r2SCAN predicts that Ir₂YbGe₂ (No. 129) has a unit cell volume of 177.7 Å³, a number of atoms in the cell of 10 and a volume per atom of 17.77 Å³.